Computed values

Q: What does PET-OMat-S (machine-learned potential) give for MoPt in P-6m2, hexagonal?
A: The conventional cell volume is 30.97 Å³ and the number of formula units Z is 1.

Q: What does PET-OMat-S (machine-learned potential) give for CsRbCl8 in Pc?
A: The unit cell volume (20 atoms) is 704.6 Å³ and the volume per atom is 35.23 Å³.

Task: estimate the AM05 result for Ag2CuAu2 in I4mm.
Answer: volume of the unit cell 156.9 Å³ and number of formula units Z 2

Q: What does r²SCAN give for WMo<sub>2</sub>N<sub>6</sub> in P1, triclinic?
A: The unit cell volume is 1037 Å³, the number of formula units Z is 8 and the volume per atom is 14.40 Å³.

Task: estimate the rVV10 result for orthorhombic C6H18AlCl3N2 in Pnma.
Answer: cell volume V (Z = 4) 1174 Å³

Task: estimate the r²SCAN result for AgAuO<sub>2</sub> in P2<sub>1</sub>/c, monoclinic.
Answer: volume of the conventional unit cell (8 atoms) 115.7 Å³ and volume per atom 14.46 Å³

Task: estimate the GGA-PBEsol result for KAsS<sub>3</sub> in Immm, orthorhombic.
Answer: unit cell volume 531.9 Å³, number of formula units Z 4 and volume per atom 26.59 Å³

Task: estimate the r²SCAN result for RuPt in P4/mmm, tetragonal.
Answer: unit cell volume (2 atoms) 28.70 Å³

Task: estimate the r2SCAN+U result for GaVO<sub>3</sub> in R-3, rhombohedral.
Answer: volume of the unit cell (hexagonal axes, 30 atoms) 298.2 Å³

Q: What does GGA-PBE give for K<sub>2</sub>TaNbO<sub>6</sub> in R3m, rhombohedral?
A: The conventional cell volume (hexagonal axes) is 397.1 Å³, the number of atoms in the cell is 30 and the volume per atom is 13.24 Å³.

Task: estimate the GGA-PBE result for CaBi<sub>2</sub> in Cmcm, orthorhombic.
Answer: unit cell volume 384.1 Å³ and number of formula units Z 4

Task: estimate the GGA-PBEsol result for Al<sub>4</sub>P<sub>3</sub>As in R3m, rhombohedral.
Answer: unit cell volume (hexagonal axes) 505.3 Å³ and number of atoms in the cell 24

Q: What does r²SCAN give for LiCa<sub>2</sub>RhN<sub>2</sub> in Pmmm, orthorhombic?
A: The volume of the conventional unit cell is 97.20 Å³ and the number of formula units Z is 1.

Q: What does GGA-PBEsol give for B<sub>5</sub>N<sub>2</sub>P<sub>2</sub>As in I-4m2, tetragonal?
A: The volume of the conventional unit cell (20 atoms) is 190.7 Å³.

Q: What does r²SCAN give for MgMo<sub>5</sub>O<sub>8</sub> in P2<sub>1</sub>/c, monoclinic?
A: The volume of the conventional unit cell (Z = 4) is 644.6 Å³.

Task: estimate the DFT-LDA result for AuCu in I4<sub>1</sub>/amd, tetragonal.
Answer: cell volume V 111.7 Å³ and number of formula units Z 4

Q: What does GFN1-xTB (tight binding) give for Ag in Fm-3m?
A: The unit cell volume is 75.70 Å³ and the number of atoms in the cell is 4.

Q: What does GGA-PBEsol give for SrCaAuAl in Amm2, orthorhombic?
A: The volume of the conventional unit cell is 225.7 Å³ and the number of formula units Z is 2.

Q: What does GGA-PBEsol give for TaPt<sub>6</sub>Pb in P4/mmm, tetragonal?
A: The unit cell volume is 129.7 Å³ and the number of formula units Z is 1.

Task: estimate the r2SCAN+rVV10 result for VSe2 in Pnnm.
Answer: unit cell volume (Z = 2) 120.6 Å³

Q: What does GGA-PBEsol give for Sc3In2N5 in I4/mmm?
A: The cell volume V is 235.3 Å³ and the number of atoms in the cell is 20.

Q: What does r²SCAN give for LaH<sub>2</sub>F in P6<sub>3</sub>mc, hexagonal?
A: The unit-cell volume is 100.7 Å³ and the number of atoms in the cell is 8.

Task: estimate the r²SCAN result for BePb<sub>2</sub>Zn<sub>2</sub>Te<sub>5</sub> in R3m, rhombohedral.
Answer: unit cell volume (hexagonal axes, Z = 3) 993.8 Å³ and volume per atom 33.13 Å³

Q: What does MACE-MPA-0 (machine-learned potential) give for Ga<sub>2</sub>PAs in Pmn2<sub>1</sub>, orthorhombic?
A: The unit cell volume is 177.4 Å³ and the number of formula units Z is 2.